DFT results

## Y6MoO12 (space group R-3)
DFT (PBEsol) results
unit-cell volume (hexagonal axes): 754.1 Å³
number of atoms in the cell: 57

## Hf2ZrW2N5 (space group Imm2)
PET-OMat-S (machine-learned potential) results
volume of the conventional unit cell: 223.3 Å³
number of formula units Z: 2

## GeSi3O8 (space group P3m1)
rigid-ion Morse (force field) results
unit cell volume: 215.3 Å³
number of formula units Z: 1

## TbZnAsO (space group P4/nmm)
r2SCAN meta-GGA results
cell volume (8 atoms): 138.2 Å³